compound & space group & functional & εs \\
\hline
H4MgCdO4 & P1 & r2SCAN+D3(BJ)-ATM & 7.0 \\
AlNb3As6O24 & R3 & r²SCAN & 12.1 \\